We ran rev-vdW-DF2 on GeHfSe [P4/nmm] and found that its cell volume V is 114.8 Å³ and its number of atoms in the cell is 6.
We ran PET-MAD-S 1.6 (machine-learned potential) on B2 cobalt aluminide and found that its cell volume V (2 atoms) is 22.44 Å³.
We ran r²SCAN+rVV10 on GaLaTe2 [P21/m] and found that its cell volume V is 234.9 Å³ and its number of formula units Z is 2.
We ran r2SCAN on ordered Ta2.5Nb0.5Si2 [P4/m] and found that its cell volume V (10 atoms) is 156.9 Å³.
When Hg2SSeTe6Zn6 [Cm] is calculated with SevenNet-l3i5 (machine-learned potential), the cell volume V is 938.2 Å³, the number of formula units Z is 2 and the volume per atom is 29.32 Å³.
When InO3Sc [R3c] is calculated with MACE-MPA-0 (machine-learned potential), the cell volume V (hexagonal axes) is 378.7 Å³ and the number of formula units Z is 6.
When AgAu4Sn [P-6m2] is calculated with BLYP, the cell volume V is 124.9 Å³, the number of atoms in the cell is 6 and the volume per atom is 20.82 Å³.
When FeRuSi [Pnma] is calculated with PBEsol, the cell volume V (12 atoms) is 140.8 Å³ and the volume per atom is 11.73 Å³.
We ran r²SCAN+rVV10 on Ag2GeHg2O5 [P-4] and found that its cell volume V (20 atoms) is 300.4 Å³.
When Ag2HgGeS4 [I-42m] is calculated with PBEsol+D3(BJ), the cell volume V is 349.8 Å³ and the number of atoms in the cell is 16.
When Ge2STe [P4/mmm] is calculated with PBEsol, the cell volume V is 90.75 Å³ and the number of formula units Z is 1.
We ran MACE-MPA-0 (machine-learned potential) on Hf2Ta3N5 [R-3m] and found that its cell volume V (hexagonal axes, 30 atoms) is 335.9 Å³.
When AgMg8Pd2 [Cm] is calculated with r2SCAN, the cell volume V is 420.4 Å³, the number of atoms in the cell is 22 and the volume per atom is 19.11 Å³.
We ran MACE-MPA-0 (machine-learned potential) on Au3Co2Cu5Fe2 [Cm] and found that its cell volume V is 325.5 Å³ and its number of atoms in the cell is 24.
When CdAs2 (cadmium diarsenide) [Pna21] is calculated with PBEsol, the cell volume V is 322.9 Å³ and the number of atoms in the cell is 12.
When AsGe4P3Se4 [P1] is calculated with r²SCAN+D3(BJ), the cell volume V is 287.1 Å³ and the number of formula units Z is 1.